At the r2SCAN level, AgGaSnS4 [I-4] shows a V/N of 24.3 Å3/atom. According to r2SCAN, Cu2HgSiTe2S2 [C2] has a shear elastic modulus of 26.3 GPa, an elastic modulus (E) of 69.2 GPa, a ν of 0.32, a ρ_calc of 6.01 g cm⁻³, a B of 63.5 GPa and a universal anisotropy index A^U of 0.90. According to r2SCAN+U, BaSr2Cu3O6 [P4/mmm] has a V_zz at the Ba nucleus of -26.8 ×10²¹ V/m², a Ba quadrupolar asymmetry parameter η_Q of 0.00, a size of the Ba NMR quadrupolar coupling C_Q of 153 MHz, a highest Ba NQR frequency of 76.4 MHz, a V_zz at the Sr nucleus of 3.60 ×10²¹ V/m² and a Sr quadrupolar asymmetry parameter η_Q of 0.02. According to r2SCAN+rVV10, C10H16BrN2O2S4Sb [P-1] has a V_zz at the Sb nucleus of -18.8 ×10²¹ V/m², a Sb quadrupolar asymmetry parameter η_Q of 0.07, a size of the Sb NMR quadrupolar coupling C_Q of 247 MHz, a highest Sb NQR frequency of 73.9 MHz, a V_zz at the Br nucleus of 23.8 ×10²¹ V/m² and a Br quadrupolar asymmetry parameter η_Q of 0.14.